Computed values

With hybrid DFT (HSE06), we obtain for Cu2TiF6 (P-31m) a minimum optical phonon frequency ω_min at the Γ point (imaginary modes negative) of 43.39 cm^-1.
Calculations on Sn₂Zr₆O (P4/mnc) with DFT (r2SCAN) yield a CIELAB lightness L* of 75, an a* coordinate in CIELAB color space of 2, a CIELAB b* of 2 and a C* (CIELAB color) of 3.
With DFT (r2SCAN), we obtain for Zn₂Cu₃Pd₃ (Pmmm) a plasma energy ħω_p of 6.31 eV, a Fermi velocity vF (rms) of 9.31 ×10⁵ m/s, a ρ0 × λ of 12.0 ×10⁻¹⁶ Ω m², a min. plasma freq. of 5.36 eV, a ħω_p (max) of 7.11 eV and a product of resistivity and electron mean free path along the most favourable axis of 9.99 ×10⁻¹⁶ Ω m².
With r²SCAN+U, we obtain for Cu₂EuCa₂O₄Cl₂ (I4/mmm) an average QTAIM charge of Ca of 1.61 e, an average QTAIM charge of Eu of 1.86 e, an average QTAIM charge of Cu of 0.91 e, an average QTAIM charge of O of -1.31 e and an average QTAIM charge of Cl of -0.82 e.
Calculations on Ga₃NiSr₄ (Pmm2) with DFT (r2SCAN) yield an elastic constant C44 of 22.0 GPa, an elastic constant C55 of 12.9 GPa and an elastic constant C66 of 21.5 GPa.
Calculations on Mn3Lu on amorphous HfSiO4 with DFT (r2SCAN) (remark: a learned potential made the glass; this method failed a lab check: effective work function on HfO₂) yield an effective work function of 3.815 eV.
Calculations on K₃PO₃Se (P2₁/m) with DFT (r2SCAN) yield a P–O nearest-neighbor distance of 1.53 Å, a P–Se nearest-neighbor distance of 2.27 Å and a K–O nearest-neighbor distance of 2.63 Å.
Calculations on Ti4ZnC2S (P-6m2) with DFT (r2SCAN) yield a 3p orbital population per S atom (occupied states) of 4.6 and a mean energy of the filled sulfur 3p states measured from the Fermi level of -5.05 eV.
Calculations on electrons in Ba4O3F2 (C2/m) with HSE06 with spin–orbit coupling yield a thermopower S with 1e+18 carriers/cm³ at 900 K of -644 μV/K, a thermopower S with 1e+19 carriers/cm³ at 900 K of -447 μV/K, a thermopower S with 1e+20 carriers/cm³ at 900 K of -254 μV/K and a thermopower S with 1e+21 carriers/cm³ at 900 K of -81 μV/K.
Calculations on Al₃Ir₂Y (P6/mmm) with DFT (r2SCAN) yield a volume magnetization μ0M of 0.060 T and a spin polarization at the Fermi level of -21 %.
Calculations on the (010) surface plane of HgCu₂SiSeTe₃ (Cm) (4.3 Å film) with HSEsol (remark: doubtful: it includes the strain energy of another functional's geometry) yield a surface energy σ of 0.38 J/m^2.
Calculations on Cr2Fe3Rh4 (C2/m) with DFT (r2SCAN) yield an average QTAIM charge of Cr of 0.78 e, an average QTAIM charge of Fe of 0.34 e and an average QTAIM charge of Rh of -0.65 e.
With PBEsol+SOC, we obtain for CaCo2O6 (P-31m) an electronic density of states near the Fermi level (within about 0.2 eV) of 0.558 states/eV per atom, a largest single-site spin moment (m_max) of 1.089 μ_B and a maximum absolute local orbital moment of 0.037 μ_B.
With DFT (r2SCAN), we obtain for the (10-10) surface plane of Rh₃Y₇ (P6₃mc) a ΔE_O* (r2SCAN) of -3.43 eV, a ΔE_C* (r2SCAN) of 1.06 eV and a difference in adsorption energies (C minus O) at the r²SCAN level of 4.486 eV.
With DFT (r2SCAN), we obtain for olivine ScLiGeO₄ a u_rms(Li) along a at 298 K of 0.218 Å, an rms displacement u_rms of Li along [010] at T = 298 K of 0.158 Å, a root-mean-square displacement of lithium along the c axis at 298 K of 0.123 Å, a u_rms(Sc) along a at 298 K of 0.066 Å, an rms displacement u_rms of Sc along [010] at T = 298 K of 0.068 Å and a root-mean-square displacement of scandium along the c axis at 298 K of 0.069 Å.
With DFT (r2SCAN), we obtain for Au₄Th₃ (R-3) a 400–700 nm absorption cross section per volume of a sphere in water in the small-particle limit of 24 μm²/μm³ and a 700–1350 nm absorption cross section per volume of a sphere in water in the small-particle limit of 4.4 μm²/μm³.
Calculations on Co₃Fe₃As (R-3m) with DFT (PBEsol) yield a shear modulus G of 59 GPa and an elastic modulus (E) of 151 GPa.
Calculations on CaReO₄Cl·2H₂O (Cmcm) with DFT (r2SCAN) (remark: has imaginary modes; without LO-TO splitting) yield a highest phonon wavenumber at q = 0 (without LO–TO splitting) of 3472 cm^-1.
Calculations on Cs2YScTe4 (P2/m) with r²SCAN+rVV10 shifted to the HSE06 gap yield a long-wavelength refractive index of 2.55, an electronic part of the relative permittivity (εel) of 6.49, an index of refraction at 589 nm of 2.96, a birefringence in the long-wavelength limit of 0.139, a Δn at 589 nm of 0.329 and a direct absorption onset at α = 1 μm⁻¹ of 2.38 eV.
With hybrid DFT (HSE06), we obtain for an Ag–vacancy defect pair (Ag_Zn–Vac_Zn) in zinc-blende ZnS (F-43m) (remark: Ag_Zn–v_Zn can rearrange into a lower defect) a binding energy Eb for (Ag_Zn-Vac_Zn)⁻ from Ag_Zn⁻ + Vac_Zn⁰ (positive if bound) of 0.61 eV, a binding energy Eb for (Ag_Zn-Vac_Zn)²⁻ from Ag_Zn⁻ + Vac_Zn⁻ (positive if bound) of 0.10 eV and a binding energy Eb for (Ag_Zn-Vac_Zn)³⁻ from Ag_Zn⁻ + Vac_Zn²⁻ (positive if bound) of -0.91 eV.
With DFT (r2SCAN), we obtain for Ba2NdSbO6 (R-3) (at 300 K) a frequency at 50% cumulative lattice thermal conductivity of 129 cm^-1 and a frequency at 90% cumulative lattice thermal conductivity of 399 cm^-1.
With HSE06 fit to orders, we obtain for InFe₃O₆ (P-3m1) (transition: Néel) a Curie-Weiss temperature from HSE06 energy mapping of -1143 K.
Calculations on ZrCoPdAl (F-43m) with DFT (r2SCAN) yield a CIELAB lightness L* of 75, an a* coordinate in CIELAB color space of -3, a CIELAB b* of 5 and a C* (CIELAB color) of 6.
Calculations on gallium arsenide (110) with a TaIr₃ overlayer with DFT (r2SCAN) yield an interfacial energy of 1.25 J/m^2.
With DFT (r2SCAN), we obtain for Ti2NbP (Cmcm) a shear modulus G of 91.4 GPa, an elastic modulus (E) of 233 GPa, a negative ratio of transverse to axial strain of 0.28, a volumetric mass density of 5.86 g/cm³, a bulk modulus (K) of 173 GPa and a universal anisotropy of 0.09.
With r²SCAN+rVV10, we obtain for CaGeTe₂ (Pmn2₁) a bulk modulus B of 38 GPa.
Calculations on UKCsSe₄ (Cmcm) with r²SCAN+rVV10 yield a U–Se nearest-neighbor distance of 2.58 Å, a Cs–Se nearest-neighbor distance of 3.48 Å and a K–Se nearest-neighbor distance of 3.51 Å.
With DFT (r2SCAN), we obtain for Ca3BN3 (P63/m) (at 600 K) a lattice thermal conductivity κL of an individual 100 nm crystallite along the a axis of 2.9 W m-1 K-1, a phonon thermal conductivity in the b direction inside one 100 nm grain of 2.9 W m-1 K-1 and a κL along c in a single 100 nm grain of 3.8 W m-1 K-1.
With PET-MAD-S 1.6 (machine-learned potential), we obtain for YMgPd6 (P4/mmm) an E_f of -0.70 eV atom⁻¹.
Calculations on Pb₃WS₄Se₄ (R3m) (on the lattice of WSn3S4Se4) with DFT (r2SCAN) yield an electronic density of states near the Fermi level (within about 0.4 eV) of 0.468 states/eV per atom.
Calculations on NpCrSr₂S₆ (P2₁/c) with DFT (r2SCAN) yield a convex hull distance ΔE_hull of 73 meV/atom, a cohesive energy of the solid of 4.67 eV atom⁻¹, a volumetric mass density of 4.76 g/cm³ and a DFT+SOC formation energy of -1.757 eV atom⁻¹.
With r²SCAN with HSE06 band edges, we obtain for N on S's site in CdZn4S5 (P3m1) (site 1b at 1/3 2/3 0.39, in the growth that favours it most) a midgap formation energy of 1.86 eV.